Computed values

Compound & Space group & Method & Remark & Net magnetic moment [μB/formula unit] \\
\hline
CsLuZn3Se5 & R3m & r2SCAN & - & 0.00 \\
AlTa2N3 & P63/mmc, No. 194 & r2SCAN & - & 0.00 \\
Ru3Co3Ni2 & Immm, No. 71 & AM05 & another spin order may be lower & 3.22 \\
Zr2IrCu & Fm-3m & PBE & - & 0.00 \\
SbCH3Cl2 & Pm, No. 6 & r2SCAN+rVV10 & - & 0.00 \\
CsFeRu2O8 & C2/m, No. 12 & r2SCAN+U & the magnetic order is undecided & 0.00 \\
CoNi2 & C2/m, No. 12 & PBEsol & - & 2.88 \\
W2Co3P & P63/mmc, No. 194 & r2SCAN & - & 0.00 \\
Fe3CoNi12 & P4/mmm, No. 123 & vdW-DF2 & another spin order may be lower & 17.13 \\
Y3BeGe2 & Pnma & r2SCAN+rVV10 & the magnetic order is undecided & 0.99 \\
ZnSc2GeO6 & P21/c & r2SCAN+U & - & 0.00 \\
SbAsTe3 & Cmc21, No. 36 & rev-vdW-DF2 & - & 0.00 \\
Y2Cu2Tl & Cmmm, No. 65 & r2SCAN & - & 0.00 \\
HfNiRu2B & P4/mmm & r2SCAN & - & 0.93 \\
Ti7Sn16SiO32 & I222 & r2SCANh & - & 0.00 \\
Co3Mn3Sb2O16 & P1 & r2SCAN+U & - & 0.00 \\